Calculated properties

Nb3Mn (Immm) / r²SCAN / net magnetic moment 0.00 μB per formula unit